Computed values

At the r2SCAN level, the Ba-Ca compound Ba₃Ca₄ in I4/mmm, no. 139 shows a magnetization of 0.006 T.
According to r2SCAN, ScMn₃Ge₂ (scandium manganese germanide) in P6₃/mmc, no. 194 has a magnetization of 0.34 T and a spin polarisation at the Fermi level of -23 %.
According to r2SCAN, Sc₃ZnC (scandium zinc carbide) in Pm3̄m, no. 221 has a magnetization of 0.11 T and a spin polarisation at the Fermi level of -52 %.
According to r2SCAN+rVV10, C₁₀H₉ClCuN₂O₅ in C2/m, no. 12 has a magnetization of 0.042 T.